DFT results

compound  space group  functional  result
C8H20N4P2S2  P21/c  r²SCAN + spin-orbit coupling  valence-band spin splitting 0.00 meV; valence-band spin-splitting coefficient α 0.00 eV Å; spin splitting of the conduction band 0.00 meV; spin-splitting strength α in the conduction band 0.00 eV Å
monoclinic HfS<sub>2</sub>Cl<sub>2</sub>  No. 12  r²SCAN + spin-orbit coupling  valence-band spin splitting 0.00 meV; valence-band spin-splitting coefficient α 0.00 eV Å; spin splitting of the conduction band 0.00 meV; spin-splitting strength α in the conduction band 0.00 eV Å
trigonal RbLiSeCl<sub>6</sub>  No. 149  r²SCAN + spin-orbit coupling  valence-band spin splitting 23 meV; spin splitting of the conduction band 210 meV
tetragonal Ac<sub>3</sub>MoN<sub>5</sub>  No. 140  r²SCAN + spin-orbit coupling  valence-band spin splitting 0.00 meV; valence-band spin-splitting coefficient α 0.00 eV Å; spin splitting of the conduction band 0.00 meV; spin-splitting strength α in the conduction band 0.00 eV Å
monoclinic Tl<sub>2</sub>(SeH)Cl  No. 11  r²SCAN + spin-orbit coupling  valence-band spin splitting 0.00 meV; valence-band spin-splitting coefficient α 0.00 eV Å; spin splitting of the conduction band 0.00 meV; spin-splitting strength α in the conduction band 0.00 eV Å
monoclinic Rb<sub>3</sub>Tl<sub>2</sub>InCl<sub>6</sub>  No. 12  r²SCAN + spin-orbit coupling  valence-band spin splitting 0.00 meV; valence-band spin-splitting coefficient α 0.00 eV Å; spin splitting of the conduction band 0.00 meV; spin-splitting strength α in the conduction band 0.00 eV Å
rhombohedral Rb<sub>2</sub>TlScF<sub>6</sub>  No. 148  r²SCAN + spin-orbit coupling  valence-band spin splitting 0.00 meV; valence-band spin-splitting coefficient α 0.00 eV Å; spin splitting of the conduction band 0.00 meV; spin-splitting strength α in the conduction band 0.00 eV Å
tetragonal SrMg<sub>2</sub>Bi<sub>2</sub>  No. 139  r²SCAN + spin-orbit coupling  valence-band spin splitting 0.00 meV; valence-band spin-splitting coefficient α 0.00 eV Å; spin splitting of the conduction band 0.00 meV; spin-splitting strength α in the conduction band 0.00 eV Å
monoclinic Mg(H<sub>2</sub>PO<sub>4</sub>)<sub>2</sub>·2H<sub>2</sub>O  No. 14  r²SCAN + spin-orbit coupling  valence-band spin splitting 0.00 meV; valence-band spin-splitting coefficient α 0.00 eV Å; spin splitting of the conduction band 0.00 meV; spin-splitting strength α in the conduction band 0.00 eV Å
trigonal NaCaRhCl<sub>6</sub>  No. 163  r²SCAN + spin-orbit coupling  valence-band spin splitting 0.00 meV; valence-band spin-splitting coefficient α 0.00 eV Å; spin splitting of the conduction band 0.00 meV; spin-splitting strength α in the conduction band 0.00 eV Å
tetragonal Rb<sub>2</sub>Cd<sub>2</sub>InCl<sub>7</sub>  No. 139  r²SCAN + spin-orbit coupling  valence-band spin splitting 0.00 meV; valence-band spin-splitting coefficient α 0.00 eV Å; spin splitting of the conduction band 0.00 meV; spin-splitting strength α in the conduction band 0.00 eV Å
rhombohedral LiBe<sub>4</sub>P<sub>3</sub>  No. 166  r²SCAN + spin-orbit coupling  valence-band spin splitting 0.00 meV; valence-band spin-splitting coefficient α 0.00 eV Å; spin splitting of the conduction band 0.00 meV; spin-splitting strength α in the conduction band 0.00 eV Å
monoclinic Zn(H<sub>2</sub>SO<sub>4</sub>)<sub>2</sub>(HSO<sub>4</sub>)<sub>2</sub>  No. 14  r²SCAN + spin-orbit coupling  valence-band spin splitting 0.00 meV; valence-band spin-splitting coefficient α 0.00 eV Å; spin splitting of the conduction band 0.00 meV; spin-splitting strength α in the conduction band 0.00 eV Å
monoclinic RbSbSiS<sub>4</sub>  No. 11  r²SCAN + spin-orbit coupling  valence-band spin splitting 0.00 meV; valence-band spin-splitting coefficient α 0.00 eV Å; spin splitting of the conduction band 0.00 meV; spin-splitting strength α in the conduction band 0.00 eV Å
Cu2ZnTiS4  I-42m  r²SCAN + spin-orbit coupling  valence-band spin splitting 44 meV; valence-band spin-splitting coefficient α 0.47 eV Å; spin splitting of the conduction band 0.00 meV
hexagonal KBiZn<sub>4</sub>O<sub>7</sub>  No. 186  r²SCAN + spin-orbit coupling  valence-band spin splitting 4 meV; spin splitting of the conduction band 0.00 meV
triclinic Rb<sub>2</sub>U<sub>3</sub>O<sub>8</sub>(IO<sub>3</sub>)<sub>4</sub>  No. 2  r²SCAN + spin-orbit coupling  valence-band spin splitting 0.00 meV; valence-band spin-splitting coefficient α 0.00 eV Å; spin splitting of the conduction band 0.00 meV; spin-splitting strength α in the conduction band 0.00 eV Å
orthorhombic ZnGaON  No. 26  r²SCAN + spin-orbit coupling  valence-band spin splitting 3 meV; spin splitting of the conduction band 0.00 meV
rhombohedral Li<sub>2</sub>Ca(CO<sub>3</sub>)<sub>2</sub>  No. 148  r²SCAN + spin-orbit coupling  valence-band spin splitting 0.00 meV; valence-band spin-splitting coefficient α 0.00 eV Å; spin splitting of the conduction band 0.00 meV; spin-splitting strength α in the conduction band 0.00 eV Å
ScTaCo2Sb2  Pmn21  r²SCAN + spin-orbit coupling  valence-band spin splitting 0.00 meV; valence-band spin-splitting coefficient α 0.11 eV Å; spin splitting of the conduction band 0.00 meV; spin-splitting strength α in the conduction band 0.13 eV Å
tetragonal strontium trisulfide  No. 113  r²SCAN + spin-orbit coupling  valence-band spin splitting 0.00 meV; spin splitting of the conduction band 0.00 meV
cubic Cs<sub>6</sub>OTe<sub>2</sub>  No. 225  r²SCAN + spin-orbit coupling  valence-band spin splitting 0.00 meV; valence-band spin-splitting coefficient α 0.00 eV Å; spin splitting of the conduction band 0.00 meV; spin-splitting strength α in the conduction band 0.00 eV Å
rhombohedral magnesium zirconate  No. 148  r²SCAN + spin-orbit coupling  valence-band spin splitting 0.00 meV; valence-band spin-splitting coefficient α 0.00 eV Å; spin splitting of the conduction band 0.00 meV; spin-splitting strength α in the conduction band 0.00 eV Å
monoclinic Cs<sub>3</sub>OF  No. 11  r²SCAN + spin-orbit coupling  valence-band spin splitting 0.00 meV; valence-band spin-splitting coefficient α 0.00 eV Å; spin splitting of the conduction band 0.00 meV; spin-splitting strength α in the conduction band 0.00 eV Å